Simulation summary

## ThTaN₃ (Pnma)
B3LYP results
cell volume V: 267.4 Å³
number of atoms in the cell: 20
volume per atom: 13.37 Å³

## YTc2O8 (P-3m1)
r2SCAN+rVV10 results
unit-cell volume: 163.6 Å³
number of formula units Z: 1

## Y3CuAg2 (P4/mmm)
HSEsol results
cell volume V: 134.5 Å³
number of atoms in the cell: 6

## chalcopyrite cadmium tin phosphide
HSE results
conventional cell volume (16 atoms): 407.7 Å³
volume per atom: 25.48 Å³

## Lu3CAs (Cmcm)
BEEF-vdW results
cell volume V: 404.3 Å³
number of atoms in the cell: 20

## Ga2Si4O11 (P-1)
HSE06+D3 results
volume of the unit cell: 232.3 Å³
number of formula units Z: 1
volume per atom: 13.67 Å³

## silver thioarsenate (Pmn2₁)
r²SCAN results
unit cell volume (16 atoms): 360.2 Å³

## indium bismuthide (P4/nmm)
r²SCAN results
remark: doubtful: it relaxed to a cell whose proportions differ from the given one's by over 8%
unit cell volume: 126.2 Å³
number of formula units Z: 2
volume per atom: 31.54 Å³

## RbTi2(PO4)3 (R-3c)
vdW-DF3-opt2 results
volume of the unit cell (hexagonal axes, Z = 6): 1433 Å³

## NaMnCl₄ (Fdd2)
r²SCAN results
unit-cell volume (Z = 8): 1157 Å³
volume per atom: 24.10 Å³

## Ba₃(BO₃)P (P6₃/mmc)
r²SCAN results
cell volume V: 358.7 Å³
number of formula units Z: 2
volume per atom: 22.42 Å³

## Ca₁₂HgO₁₃ (I4/m)
r²SCAN results
unit-cell volume (52 atoms): 718.6 Å³